Task: estimate the hybrid DFT (HSE06) result for Pb₅CdS₆ (lead cadmium sulfide) (P-3m1, No. 164).
Answer: unit cell volume (Z = 1) 305.2 Å³